Computed values

We ran HSE06+D3(BJ) on Zr2TiS2Se4 in P3m1, no. 156 and found that its cell volume V (Z = 1) is 196.2 Å³.
We ran LDA on stannite copper zinc tin sulfide and found that its cell volume V is 302.0 Å³ and its number of atoms in the cell is 16.
We ran r²SCAN on BeMg2ZnSeTe3 in Amm2, no. 38 and found that its unit-cell volume is 445.0 Å³ and its number of formula units Z is 2.
We ran HSE06 on NaAlTe2 in Pna21 and found that its conventional cell volume is 554.2 Å³ and its number of atoms in the cell is 16.
When BiSbSeTe2 in Cm, no. 8 is calculated with PET-MAD-S 1.6+D3(BJ) (machine-learned potential), the cell volume (20 atoms) is 640.2 Å³.
We ran r²SCAN on La17Al4Si9N33 in F-43m, no. 216 and found that its cell volume V is 3654 Å³ and its number of atoms in the cell is 252.
We ran PBEsol+D3(BJ) on ordered Cd0.6Hg0.4Se in R3m, no. 160 and found that its cell volume V (hexagonal axes) is 849.3 Å³ and its number of atoms in the cell is 30.
We ran MACE-MPA-0 (machine-learned potential) on RuB in P-6m2 and found that its unit cell volume is 20.44 Å³, its number of atoms in the cell is 2 and its volume per atom is 10.22 Å³.